First-principles data

Formula  Symmetry  Method  Remark  Result
Ba2Te3  P-1  r²SCAN+SOC  The undoped crystal's own electrons and holes change the coefficient by 10 μV/K or more up to 10¹⁸ per cm³ at 900 K, and the second set's often at heavier doping and lower temperature too. Those values hang on the gap, and on giving electrons and holes the same relaxation time. r2SCAN usually makes a gap too narrow. HSE06 gives these bands a gap of 1.41 eV  intrinsic conductivity normalised by the relaxation time τ at 600 K 0.00068 ×10¹⁸ per Ω m s; intrinsic conductivity normalised by the relaxation time τ at 900 K 0.037 ×10¹⁸ per Ω m s
Si₂Te₃S  Cm  r²SCAN+SOC  The undoped crystal's own electrons and holes change the coefficient by 10 μV/K or more up to 10¹⁹ per cm³ at 900 K, and the second set's often at heavier doping and lower temperature too. Those values hang on the gap, and on giving electrons and holes the same relaxation time. r2SCAN usually makes a gap too narrow. HSE06 gives these bands a gap of 1.38 eV  intrinsic conductivity per unit relaxation time (σ/τ) along the best-conducting principal axis at T = 600 K 0.0013 ×10¹⁸ per Ω m s; intrinsic conductivity per unit relaxation time (σ/τ) along the best-conducting principal axis at T = 900 K 0.044 ×10¹⁸ per Ω m s; second-largest eigenvalue of the σ/τ tensor at zero doping and 600 K 0.00077 ×10¹⁸ per Ω m s; second-largest eigenvalue of the σ/τ tensor at zero doping and 900 K 0.026 ×10¹⁸ per Ω m s; undoped σ/τ along the least conducting axis at 600 K 0.00074 ×10¹⁸ per Ω m s; undoped σ/τ along the least conducting axis at 900 K 0.026 ×10¹⁸ per Ω m s
NdZnSbO  P4/nmm  r²SCAN+SOC  The undoped crystal's own electrons and holes change the coefficient by 10 μV/K or more up to 10¹⁸ per cm³ at 300 K, up to 10¹⁹ at 600 K and up to 10²⁰ at 900 K, and the second set's often at heavier doping and lower temperature too. Those values, of which some even have their sign reversed, hang on the gap, and on giving electrons and holes the same relaxation time. r2SCAN usually makes a gap too narrow. In the DFT code and without spin-orbit coupling, HSE06 gives these bands a gap of 0.83 eV  a-axis electrical conductivity per relaxation time σ/τ of the undoped material at 300 K 0.024 ×10¹⁸ per Ω m s; a-axis electrical conductivity per relaxation time σ/τ of the undoped material at 600 K 0.65 ×10¹⁸ per Ω m s; a-axis electrical conductivity per relaxation time σ/τ of the undoped material at 900 K 2.6 ×10¹⁸ per Ω m s; intrinsic c-axis conductivity per unit relaxation time (σ_c/τ) at T = 300 K 0.0018 ×10¹⁸ per Ω m s; intrinsic c-axis conductivity per unit relaxation time (σ_c/τ) at T = 600 K 0.038 ×10¹⁸ per Ω m s; intrinsic c-axis conductivity per unit relaxation time (σ_c/τ) at T = 900 K 0.13 ×10¹⁸ per Ω m s
Sr₂ZnAsP  Cmc2₁  r²SCAN+SOC  -  a-axis electrical conductivity per relaxation time σ/τ of the undoped material at 600 K 0.00010 ×10¹⁸ per Ω m s; a-axis electrical conductivity per relaxation time σ/τ of the undoped material at 900 K 0.0081 ×10¹⁸ per Ω m s; ratio of b-axis electrical conductivity to relaxation time at 600 K without doping 3.5e-05 ×10¹⁸ per Ω m s; ratio of b-axis electrical conductivity to relaxation time at 900 K without doping 0.0022 ×10¹⁸ per Ω m s; intrinsic c-axis conductivity per unit relaxation time (σ_c/τ) at T = 600 K 4.9e-05 ×10¹⁸ per Ω m s; intrinsic c-axis conductivity per unit relaxation time (σ_c/τ) at T = 900 K 0.0037 ×10¹⁸ per Ω m s
Sr₄ZrN₄  P1̄  HSE06+SOC  -  intrinsic conductivity per unit relaxation time (σ/τ) along the best-conducting principal axis at T = 900 K 0.00017 ×10¹⁸ per Ω m s; second-largest eigenvalue of the σ/τ tensor at zero doping and 900 K 0.00014 ×10¹⁸ per Ω m s; undoped σ/τ along the least conducting axis at 900 K 0.00011 ×10¹⁸ per Ω m s
D023 Pd₃Tl  -  r²SCAN+SOC  The undoped crystal's own electrons and holes change the coefficient by 10 μV/K or more up to 10²¹ per cm³ at 300 K, up to 10²¹ at 600 K and up to 10²¹ at 900 K, and the second set's often at heavier doping and lower temperature too. Those values, of which some even have their sign reversed, hang on the overlap, and on giving electrons and holes the same relaxation time  a-axis electrical conductivity per relaxation time σ/τ of the undoped material at 300 K 130 ×10¹⁸ per Ω m s; a-axis electrical conductivity per relaxation time σ/τ of the undoped material at 600 K 130 ×10¹⁸ per Ω m s; a-axis electrical conductivity per relaxation time σ/τ of the undoped material at 900 K 140 ×10¹⁸ per Ω m s; intrinsic c-axis conductivity per unit relaxation time (σ_c/τ) at T = 300 K 110 ×10¹⁸ per Ω m s; intrinsic c-axis conductivity per unit relaxation time (σ_c/τ) at T = 600 K 100 ×10¹⁸ per Ω m s; intrinsic c-axis conductivity per unit relaxation time (σ_c/τ) at T = 900 K 110 ×10¹⁸ per Ω m s
Sc₂Se₃  R3̄  r²SCAN+SOC  The undoped crystal's own electrons and holes change the coefficient by 10 μV/K or more up to 10¹⁸ per cm³ at 900 K, and the second set's often at heavier doping and lower temperature too. Those values hang on the gap, and on giving electrons and holes the same relaxation time. r2SCAN usually makes a gap too narrow. HSE06 gives these bands a gap of 1.68 eV  intrinsic conductivity normalised by the relaxation time τ at 600 K 0.00015 ×10¹⁸ per Ω m s; intrinsic conductivity normalised by the relaxation time τ at 900 K 0.010 ×10¹⁸ per Ω m s
NbP2  C2/m  r²SCAN+SOC  The undoped crystal's own electrons and holes change the coefficient by 10 μV/K or more up to 10²⁰ per cm³ at 300 K, up to 10²¹ at 600 K and up to 10²¹ at 900 K, and the second set's often at heavier doping and lower temperature too. Those values, of which some even have their sign reversed, hang on the overlap, and on giving electrons and holes the same relaxation time. r2SCAN can close a real gap. HSE06 gives these bands no gap  intrinsic conductivity normalised by the relaxation time τ at 300 K 21 ×10¹⁸ per Ω m s; intrinsic conductivity normalised by the relaxation time τ at 600 K 26 ×10¹⁸ per Ω m s; intrinsic conductivity normalised by the relaxation time τ at 900 K 33 ×10¹⁸ per Ω m s
SnSiP₃  Pnma  r²SCAN+SOC  The undoped crystal's own electrons and holes change the coefficient by 10 μV/K or more up to 10²¹ per cm³ at 300 K, up to 10²¹ at 600 K and up to 10²¹ at 900 K, and the second set's often at heavier doping and lower temperature too. Those values, of which some even have their sign reversed, hang on the overlap, and on giving electrons and holes the same relaxation time. r2SCAN can close a real gap. HSE06 gives these bands no gap  intrinsic c-axis conductivity per unit relaxation time (σ_c/τ) at T = 300 K 140 ×10¹⁸ per Ω m s; intrinsic c-axis conductivity per unit relaxation time (σ_c/τ) at T = 600 K 140 ×10¹⁸ per Ω m s; intrinsic c-axis conductivity per unit relaxation time (σ_c/τ) at T = 900 K 140 ×10¹⁸ per Ω m s
Ge₃TeSe₂  P3m1  HSE06+SOC  -  intrinsic conductivity normalised by the relaxation time τ at 300 K 9.3e-05 ×10¹⁸ per Ω m s; intrinsic conductivity normalised by the relaxation time τ at 600 K 0.048 ×10¹⁸ per Ω m s; intrinsic conductivity normalised by the relaxation time τ at 900 K 0.50 ×10¹⁸ per Ω m s
Al₂CS  P4̄m2  r²SCAN+SOC  The undoped crystal's own electrons and holes change the coefficient by 10 μV/K or more up to 10¹⁸ per cm³ at 900 K, and the second set's often at heavier doping and lower temperature too. Those values hang on the gap, and on giving electrons and holes the same relaxation time. r2SCAN usually makes a gap too narrow. HSE06 gives these bands a gap of 1.18 eV  a-axis electrical conductivity per relaxation time σ/τ of the undoped material at 600 K 0.0014 ×10¹⁸ per Ω m s; a-axis electrical conductivity per relaxation time σ/τ of the undoped material at 900 K 0.045 ×10¹⁸ per Ω m s; intrinsic c-axis conductivity per unit relaxation time (σ_c/τ) at T = 600 K 0.0016 ×10¹⁸ per Ω m s; intrinsic c-axis conductivity per unit relaxation time (σ_c/τ) at T = 900 K 0.046 ×10¹⁸ per Ω m s
NaCl-type ZnSe  -  r²SCAN+SOC  The undoped crystal's own electrons and holes change the coefficient by 10 μV/K or more up to 10²¹ per cm³ at 300 K, up to 10²¹ at 600 K and up to 10²¹ at 900 K, and the second set's often at heavier doping and lower temperature too. Those values hang on the overlap, and on giving electrons and holes the same relaxation time. r2SCAN can close a real gap. HSE06 gives these bands no gap  intrinsic conductivity normalised by the relaxation time τ at 300 K 120 ×10¹⁸ per Ω m s; intrinsic conductivity normalised by the relaxation time τ at 600 K 130 ×10¹⁸ per Ω m s; intrinsic conductivity normalised by the relaxation time τ at 900 K 140 ×10¹⁸ per Ω m s
BaPdSi  P213  HSE06+SOC  -  intrinsic conductivity normalised by the relaxation time τ at 300 K 120 ×10¹⁸ per Ω m s; intrinsic conductivity normalised by the relaxation time τ at 600 K 120 ×10¹⁸ per Ω m s; intrinsic conductivity normalised by the relaxation time τ at 900 K 120 ×10¹⁸ per Ω m s
MoCr₂Si₆  C222  r²SCAN+SOC  The undoped crystal's own electrons and holes change the coefficient by 10 μV/K or more up to 10¹⁹ per cm³ at 600 K and up to 10²⁰ at 900 K, and the second set's often at heavier doping and lower temperature too. Those values hang on the gap, and on giving electrons and holes the same relaxation time. HSE06 gives these bands a gap of 1.10 eV  intrinsic conductivity normalised by the relaxation time τ at 300 K 0.00074 ×10¹⁸ per Ω m s; intrinsic conductivity normalised by the relaxation time τ at 600 K 0.14 ×10¹⁸ per Ω m s; intrinsic conductivity normalised by the relaxation time τ at 900 K 1.0 ×10¹⁸ per Ω m s
BaCaGe  Pnma  r²SCAN+SOC  The undoped crystal's own electrons and holes change the coefficient by 10 μV/K or more up to 10¹⁹ per cm³ at 600 K and up to 10²⁰ at 900 K, and the second set's often at heavier doping and lower temperature too. Those values, of which some even have their sign reversed, hang on the gap, and on giving electrons and holes the same relaxation time. r2SCAN usually makes a gap too narrow. HSE06 gives these bands a gap of 0.68 eV  intrinsic c-axis conductivity per unit relaxation time (σ_c/τ) at T = 300 K 0.00013 ×10¹⁸ per Ω m s; intrinsic c-axis conductivity per unit relaxation time (σ_c/τ) at T = 600 K 0.034 ×10¹⁸ per Ω m s; intrinsic c-axis conductivity per unit relaxation time (σ_c/τ) at T = 900 K 0.28 ×10¹⁸ per Ω m s
AgHg₂BSe₄  I4̄  r²SCAN+SOC  The undoped crystal's own electrons and holes change the coefficient by 10 μV/K or more up to 10¹⁸ per cm³ at 300 K, up to 10¹⁹ at 600 K and up to 10²⁰ at 900 K, and the second set's often at heavier doping and lower temperature too. Those values, of which some even have their sign reversed, hang on the gap, and on giving electrons and holes the same relaxation time. r2SCAN usually makes a gap too narrow. HSE06 gives these bands a gap of 0.59 eV  intrinsic conductivity normalised by the relaxation time τ at 300 K 0.15 ×10¹⁸ per Ω m s; intrinsic conductivity normalised by the relaxation time τ at 600 K 0.85 ×10¹⁸ per Ω m s; intrinsic conductivity normalised by the relaxation time τ at 900 K 2.1 ×10¹⁸ per Ω m s
BiInSe₂  C2/m  r²SCAN+SOC  The undoped crystal's own electrons and holes change the coefficient by 10 μV/K or more up to 10²⁰ per cm³ at 300 K, up to 10²⁰ at 600 K and up to 10²⁰ at 900 K, and the second set's often at heavier doping and lower temperature too. Those values hang on the overlap, and on giving electrons and holes the same relaxation time. r2SCAN can close a real gap. HSE06 gives these bands no gap  undoped σ/τ along the least conducting axis at 300 K 5.9 ×10¹⁸ per Ω m s; undoped σ/τ along the least conducting axis at 600 K 6.1 ×10¹⁸ per Ω m s; undoped σ/τ along the least conducting axis at 900 K 6.4 ×10¹⁸ per Ω m s
PtSnSe₄  P2/m  r²SCAN+SOC  The undoped crystal's own electrons and holes change the coefficient by 10 μV/K or more up to 10¹⁸ per cm³ at 600 K and up to 10¹⁹ at 900 K, and the second set's often at heavier doping and lower temperature too. Those values hang on the gap, and on giving electrons and holes the same relaxation time. r2SCAN usually makes a gap too narrow. HSE06 gives these bands a gap of 0.86 eV  undoped σ/τ along the least conducting axis at 300 K 5.1e-05 ×10¹⁸ per Ω m s; undoped σ/τ along the least conducting axis at 600 K 0.030 ×10¹⁸ per Ω m s; undoped σ/τ along the least conducting axis at 900 K 0.35 ×10¹⁸ per Ω m s
Ga2TeSe2  Cc  r²SCAN+SOC  -  intrinsic conductivity normalised by the relaxation time τ at 900 K 0.00036 ×10¹⁸ per Ω m s
NaPd₃Si₂  Imm2  HSE06+SOC  -  intrinsic conductivity normalised by the relaxation time τ at 300 K 210 ×10¹⁸ per Ω m s; intrinsic conductivity normalised by the relaxation time τ at 600 K 210 ×10¹⁸ per Ω m s; intrinsic conductivity normalised by the relaxation time τ at 900 K 210 ×10¹⁸ per Ω m s
SnGeS₃  P2₁/c  r²SCAN+SOC  -  intrinsic conductivity per unit relaxation time (σ/τ) along the best-conducting principal axis at T = 900 K 0.00040 ×10¹⁸ per Ω m s; second-largest eigenvalue of the σ/τ tensor at zero doping and 900 K 0.00027 ×10¹⁸ per Ω m s; undoped σ/τ along the least conducting axis at 900 K 0.00013 ×10¹⁸ per Ω m s
Ag₂Mg₂TeO₆  C2/m  r²SCAN+SOC  -  intrinsic conductivity normalised by the relaxation time τ at 900 K 0.00032 ×10¹⁸ per Ω m s
LaTeF  P63/mmc  r²SCAN+SOC  The undoped crystal's own electrons and holes change the coefficient by 10 μV/K or more up to 10¹⁸ per cm³ at 900 K, and the second set's often at heavier doping and lower temperature too. Those values hang on the gap, and on giving electrons and holes the same relaxation time. r2SCAN usually makes a gap too narrow. HSE06 gives these bands a gap of 1.36 eV  intrinsic conductivity normalised by the relaxation time τ at 600 K 0.00014 ×10¹⁸ per Ω m s; intrinsic conductivity normalised by the relaxation time τ at 900 K 0.0069 ×10¹⁸ per Ω m s
NbO₂  P2₁/c  r²SCAN+SOC  The undoped crystal's own electrons and holes change the coefficient by 10 μV/K or more up to 10¹⁸ per cm³ at 300 K, up to 10²⁰ at 600 K and up to 10²¹ at 900 K, and the second set's often at heavier doping and lower temperature too. Those values, of which some even have their sign reversed, hang on the gap, and on giving electrons and holes the same relaxation time. r2SCAN usually makes a gap too narrow. HSE06 gives these bands a gap of 0.99 eV  intrinsic conductivity normalised by the relaxation time τ at 300 K 0.0070 ×10¹⁸ per Ω m s; intrinsic conductivity normalised by the relaxation time τ at 600 K 0.56 ×10¹⁸ per Ω m s; intrinsic conductivity normalised by the relaxation time τ at 900 K 2.5 ×10¹⁸ per Ω m s